Calculated properties

We ran r2SCAN+SOC on cubic double perovskite Cs2KInCl6 and found that its valence-band spin-orbit splitting ΔSO is 0.065 eV, its magnitude of the valence-band spin splitting is 0.00 meV, its spin-splitting coefficient αVB is 0.00 eV Å, its magnitude of the conduction-band spin splitting is 0.00 meV and its conduction-band spin-splitting constant α is 0.00 eV Å.
We ran r2SCAN+SOC on Ga2SiTe (I-42d) and found that its valence-band spin-orbit splitting ΔSO is 0.43 eV, its magnitude of the valence-band spin splitting is 0.00 meV, its spin-splitting coefficient αVB is 0.05 eV Å and its magnitude of the conduction-band spin splitting is 0.00 meV.
When Ca6Sn2NH (Fm-3m) is calculated with r2SCAN+SOC, the valence-band spin-orbit splitting ΔSO is 0.29 eV, the magnitude of the valence-band spin splitting is 0.00 meV, the spin-splitting coefficient αVB is 0.00 eV Å, the magnitude of the conduction-band spin splitting is 0.00 meV and the conduction-band spin-splitting constant α is 0.00 eV Å.
We ran r2SCAN+SOC on defect chalcopyrite cadmium thiogallate and found that its valence-band spin-orbit splitting ΔSO is 0.077 eV, its magnitude of the valence-band spin splitting is 14 meV, its spin-splitting coefficient αVB is 0.16 eV Å and its magnitude of the conduction-band spin splitting is 0.00 meV.